Within r²SCAN, orthorhombic PrNiGe2 [Cmcm, no. 63] is found to have a reflectance at 450 nm of 47 %, a reflectance at 550 nm of 46 %, a reflectance at 633 nm of 48 % and a reflectance at 650 nm of 49 %. Within r²SCAN, tetragonal MoNi9In2 [P4/mmm, no. 123] is found to have a reflectance at 450 nm of 62 %, a reflectance at 550 nm of 64 %, a reflectance at 633 nm of 63 % and a reflectance at 650 nm of 64 %. Within r²SCAN, Ca2Pt3Al4Ge [P-4m2] is found to have a reflectance at 450 nm of 60 %, a reflectance at 550 nm of 71 %, a reflectance at 633 nm of 67 % and a reflectance at 650 nm of 66 %. Within r²SCAN, SrAg2Zn [Pnma] is found to have a reflectance at 450 nm of 64 %, a reflectance at 550 nm of 68 %, a reflectance at 633 nm of 72 % and a reflectance at 650 nm of 72 %. Within r²SCAN, monoclinic VSiP [C2/m, no. 12] is found to have a reflectance at 450 nm of 54 %, a reflectance at 550 nm of 52 %, a reflectance at 633 nm of 55 % and a reflectance at 650 nm of 55 %. Sc2GaSb [Cmcm] was studied in r²SCAN, where its reflectance at 450 nm equals 41 %, its reflectance at 550 nm equals 48 %, its reflectance at 633 nm equals 48 % and its reflectance at 650 nm equals 48 %. Within r²SCAN, rhombohedral CaMg2Cu2Si2 [R-3m, no. 166] is found to have a reflectance at 450 nm of 55 %, a reflectance at 550 nm of 43 %, a reflectance at 633 nm of 42 % and a reflectance at 650 nm of 42 %. hexagonal YRh3Sn2 [P6/mmm, no. 191] was studied in r²SCAN, where its reflectance at 450 nm equals 52 %, its reflectance at 550 nm equals 45 %, its reflectance at 633 nm equals 62 % and its reflectance at 650 nm equals 66 %. orthorhombic MgAgGa [Pmma, no. 51] was studied in r²SCAN, where its reflectance at 450 nm equals 79 %, its reflectance at 550 nm equals 78 %, its reflectance at 633 nm equals 76 % and its reflectance at 650 nm equals 76 %. Within r²SCAN, tetragonal Y4AgZn3 [P4/mmm, no. 123] is found to have a reflectance at 450 nm of 45 %, a reflectance at 550 nm of 47 %, a reflectance at 633 nm of 50 % and a reflectance at 650 nm of 50 %. Sc2MgPt3 [P4/mmm] was studied in r²SCAN, where its reflectance at 450 nm equals 42 %, its reflectance at 550 nm equals 56 %, its reflectance at 633 nm equals 67 % and its reflectance at 650 nm equals 68 %. Within r²SCAN, hexagonal V4GeC2As [P-6m2, no. 187] is found to have a reflectance at 450 nm of 45 %, a reflectance at 550 nm of 51 %, a reflectance at 633 nm of 53 % and a reflectance at 650 nm of 54 %. tetragonal Y2Al2Sn [P4/mbm, no. 127] was studied in r²SCAN, where its reflectance at 450 nm equals 52 %, its reflectance at 550 nm equals 55 %, its reflectance at 633 nm equals 57 % and its reflectance at 650 nm equals 56 %. hexagonal Cr2IrC [P6_3/mmc, no. 194] was studied in r²SCAN, where its reflectance at 450 nm equals 66 %, its reflectance at 550 nm equals 66 %, its reflectance at 633 nm equals 64 % and its reflectance at 650 nm equals 64 %. ScPd2AgGa2 [P-3m1] was studied in r²SCAN, where its reflectance at 450 nm equals 42 %, its reflectance at 550 nm equals 48 %, its reflectance at 633 nm equals 64 % and its reflectance at 650 nm equals 66 %. La7Rh5 [C2/m] was studied in r²SCAN, where its reflectance at 450 nm equals 50 %, its reflectance at 550 nm equals 52 %, its reflectance at 633 nm equals 52 % and its reflectance at 650 nm equals 52 %. Within r²SCAN, orthorhombic SrAg2AuIn [Imm2, no. 44] is found to have a reflectance at 450 nm of 69 %, a reflectance at 550 nm of 73 %, a reflectance at 633 nm of 78 % and a reflectance at 650 nm of 78 %. orthorhombic Ag5Al [Pmmn, no. 59] was studied in r²SCAN, where its reflectance at 450 nm equals 62 %, its reflectance at 550 nm equals 75 %, its reflectance at 633 nm equals 87 % and its reflectance at 650 nm equals 89 %. MgRh3Al2 [P4/mmm] was studied in r²SCAN, where its reflectance at 450 nm equals 50 %, its reflectance at 550 nm equals 52 %, its reflectance at 633 nm equals 53 % and its reflectance at 650 nm equals 54 %. PaRuGa2 [P21/m] was studied in r²SCAN, where its reflectance at 450 nm equals 53 %, its reflectance at 550 nm equals 55 %, its reflectance at 633 nm equals 53 % and its reflectance at 650 nm equals 53 %. tetragonal RuRh5Pd2 [I4/mmm, no. 139] was studied in r²SCAN, where its reflectance at 450 nm equals 76 %, its reflectance at 550 nm equals 80 %, its reflectance at 633 nm equals 81 % and its reflectance at 650 nm equals 81 %. Within r²SCAN, monoclinic Pt2Au3Zn4 [C2/m, no. 12] is found to have a reflectance at 450 nm of 46 %, a reflectance at 550 nm of 65 %, a reflectance at 633 nm of 70 % and a reflectance at 650 nm of 71 %. Within r²SCAN, AgAu4Sn [C2/m] is found to have a reflectance at 450 nm of 67 %, a reflectance at 550 nm of 75 %, a reflectance at 633 nm of 77 % and a reflectance at 650 nm of 78 %. tetragonal NbPtAuZn [P4mm, no. 99] was studied in r²SCAN, where its reflectance at 450 nm equals 45 %, its reflectance at 550 nm equals 54 %, its reflectance at 633 nm equals 60 % and its reflectance at 650 nm equals 61 %. monoclinic Y6GeC2Se3 [C2/m, no. 12] was studied in r²SCAN, where its reflectance at 450 nm equals 28 %, its reflectance at 550 nm equals 33 %, its reflectance at 633 nm equals 34 % and its reflectance at 650 nm equals 34 %. Within r²SCAN, orthorhombic Sc2Ni2Ga [Cmmm, no. 65] is found to have a reflectance at 450 nm of 49 %, a reflectance at 550 nm of 53 %, a reflectance at 633 nm of 57 % and a reflectance at 650 nm of 58 %. tetragonal Sr2Pt3AuSi4 [P-4m2, no. 115] was studied in r²SCAN, where its reflectance at 450 nm equals 49 %, its reflectance at 550 nm equals 59 %, its reflectance at 633 nm equals 63 % and its reflectance at 650 nm equals 64 %. Within r²SCAN, inverse Heusler Mn2NiIn is found to have a reflectance at 450 nm of 49 %, a reflectance at 550 nm of 41 %, a reflectance at 633 nm of 43 % and a reflectance at 650 nm of 43 %. Within r²SCAN, tetragonal Y5IrAg4 [P4/mmm, no. 123] is found to have a reflectance at 450 nm of 35 %, a reflectance at 550 nm of 39 %, a reflectance at 633 nm of 51 % and a reflectance at 650 nm of 53 %. Within r²SCAN, tetragonal TiAs2 [I4/mcm, no. 140] is found to have a reflectance at 450 nm of 47 %, a reflectance at 550 nm of 54 %, a reflectance at 633 nm of 54 % and a reflectance at 650 nm of 52 %. Within r²SCAN, La3Al2Si4 [C2/m] is found to have a reflectance at 450 nm of 49 %, a reflectance at 550 nm of 52 %, a reflectance at 633 nm of 54 % and a reflectance at 650 nm of 54 %. Within r²SCAN, tetragonal SrRuRhB2 [I-4m2, no. 119] is found to have a reflectance at 450 nm of 30 %, a reflectance at 550 nm of 39 %, a reflectance at 633 nm of 36 % and a reflectance at 650 nm of 35 %.